formula & symmetry & method & constant-volume specific heat (Cv, 298 K) [J g⁻¹ K⁻¹] \\
\hline
ZrMnSr2S5 & No. 36 & r2SCAN & 0.431 \\
Nd3Si2O8Cl & C2/c & r2SCAN & 0.390 \\
K3Cr11S18 & C2/m & r2SCAN & 0.559 \\
GaCuSr2O3S & No. 129 & r2SCAN & 0.444 \\
sodalite-type Al3Li4Si3O12Cl & - & r2SCAN & 0.893 \\
Co2MgSbO6 & No. 146 & r2SCAN+U & 0.504 \\
Al(OH)2I·2H2O & No. 15 & r2SCAN+rVV10 & 0.736 \\
Ba6N3HCl2 & No. 164 & r2SCAN+rVV10 & 0.293 \\
GaNa3B4O9 & No. 11 & r2SCAN & 0.788 \\
MnBaSbF & No. 129 & r2SCAN+rVV10 & 0.285 \\
I-WCu2Se4 & - & r2SCAN+rVV10 & 0.262 \\
FeF4 & No. 14 & r2SCAN+U+rVV10 & 0.759 \\
Pt2KSe3 & No. 166 & r2SCAN+rVV10 & 0.214 \\
gamma-TaON & - & r2SCAN & 0.263 \\
La2BaO4 & No. 62 & r2SCAN & 0.324 \\
Cd3MgO4 & No. 215 & r2SCAN & 0.385 \\
ScCuSeS & No. 12 & r2SCAN & 0.422 \\
TiPN3 & No. 38 & r2SCAN & 0.634 \\
K2MnF5·H2O & P21/m & r2SCAN+U & 0.851 \\
HfMgN2 & No. 166 & r2SCAN & 0.328 \\
Ba5V3O12F & P63/m & r2SCAN & 0.394 \\
BeZnS2 & No. 122 & r2SCAN & 0.589 \\
LiAsF6 & R-3 & r2SCAN & 0.783 \\
LaAu3Sc4O12 & Im-3 & r2SCAN & 0.351 \\
SnZn2GeAs4 & No. 82 & r2SCAN & 0.301 \\
Cs6PbS4 & P63mc & r2SCAN+rVV10 & 0.237 \\
Ca3SnSe4 & P4/mmm & r2SCAN+rVV10 & 0.346 \\
PdK2Se2 & No. 71 & r2SCAN+rVV10 & 0.351 \\
HgMg2Te3 & No. 9 & r2SCAN+rVV10 & 0.226 \\
FeNi3BaO8 & No. 12 & r2SCAN+U & 0.472 \\
ZnSr2P2 & No. 72 & r2SCAN+rVV10 & 0.388 \\
InCoSr2O5 & No. 36 & r2SCAN+U & 0.437 \\